Simulation summary

According to PBEsol, silicon ditelluride (SiTe₂) (Fdd2, #43) has a unit cell volume (Z = 24) of 2680 Å³. At the PET-OMAD-S (machine-learned potential) level, Cd₄Te₃Se (P4̄3m, #215) shows a unit cell volume of 261.4 Å³, a number of formula units Z of 1 and a volume per atom of 32.67 Å³. At the HSE06 level, NbCu6Al5 (Cmmm) shows a unit cell volume (Z = 2) of 328.7 Å³. According to r2SCAN, BaCuScS₃ (Cmcm, #63) has a unit cell volume of 513.6 Å³ and a number of formula units Z of 4.